{"compound": "tin magnesium oxide Sn5MgO6", "space_group": "#99", "method": "PET-OMat-S+D3(BJ) (machine-learned potential)", "volume of the conventional unit cell (12 atoms) [Å³]": 203.9, "volume per atom [Å³]": 16.99}
{"compound": "Bi5SbAs6", "space_group": "#8", "method": "PBE", "volume of the conventional unit cell (24 atoms) [Å³]": 707.2, "volume per atom [Å³]": 29.47}
{"compound": "In4BiAs2Sb", "space_group": "C2", "method": "r2SCAN", "volume of the conventional unit cell [Å³]": 1564, "number of formula units Z": 6}
{"compound": "Sn2Ge2Si3", "space_group": "R3m", "method": "GFN1-xTB (tight binding)", "volume of the conventional unit cell (hexagonal axes) [Å³]": 1071, "number of atoms in the cell": 42}